r2SCAN+rVV10 run on ZrP2Se6 [R3] finished: frequency of the highest phonon mode = 500 cm^-1, average phonon frequency = 193 cm^-1, TD derived from the average phonon frequency = 371 K, widest phononic band gap = 116 cm^-1, ZPVE = 35.9 meV per atom, heat capacity per unit mass at constant volume and 298 K = 0.324 J/(g K)
DFT (r2SCAN) run on CdGeAsP [Cc] finished: mean optical dielectric constant = 12.42
DFT (r2SCAN) run on Mg2Pd8Se [Immm, No. 71] finished: EFG tensor eigenvalue Vzz for Mg = -0.36 ×10²¹ V/m², (Vxx − Vyy)/Vzz at the Mg site = 0.28, magnitude of the Mg quadrupole coupling constant = 1.73 MHz, highest NQR transition frequency for Mg = 0.512 MHz, EFG tensor eigenvalue Vzz for Se = -6.10 ×10²¹ V/m², (Vxx − Vyy)/Vzz at the Se site = 0.72
hybrid DFT (HSE06) run on Ti8C5 [R-3m, No. 166], tantalum atom occupying a titanium lattice site (TaTi) (3-fold site), 1 of 16 replaced (remark: doubtful: it includes the strain energy of another functional's geometry) finished: substitution energy E_sub = 0.21 eV
DFT (r2SCAN) run on KMgCl3 [Pnma] finished: average Bader volume of K = 20.9 Å^3, average Bader volume of Mg = 5.5 Å^3, average Bader volume of Cl = 31.3 Å^3
DFT (r2SCAN) run on Zr(AsO4)F (110) surface [C2/m, No. 12], terminated by F over O finished: energy of filled surface states above the top of the valence band = 0.16 eV, average surface stress (fxx + fyy)/2 (positive in tension) = 0.2 N/m
DFT (r2SCAN) run on Mn4Ir7Ge6 [Im-3m], 193Ir Mössbauer spectrum finished: site-averaged isomer shift δIS (rel. to Ir metal) = -0.42 mm/s
DFT (r2SCAN) run on Mg2Pd2Bi [P4/mbm, No. 127] finished: minimum Mg–Pd interatomic distance = 2.75 angstrom, minimum Pd–Bi interatomic distance = 2.93 angstrom
r2SCAN+rVV10 run on C8H8B2F4 [P21/c, No. 14] finished: minimum C–H interatomic distance = 1.09 angstrom, minimum B–F interatomic distance = 1.33 angstrom, minimum C–C interatomic distance = 1.39 angstrom
DFT-PBEsol run on Cs2La2ZnCdS6 [Amm2, No. 38] finished: volume per atom = 29.5 Å3/atom
r2SCAN+rVV10 run on orthorhombic BaTiO3(010)/InP(110) interface finished: work per unit area to separate the interface into two free surfaces = 1.14 J/m^2, smallest cross-interface atomic separation = 2.21 angstrom, interfacial dipole energy = -1.87 eV
DFT (r2SCAN) run on Fe3B4 (001) surface [Immm, No. 71], terminated by Fe over B finished: average surface stress (fxx + fyy)/2 (positive in tension) = 2.5 N/m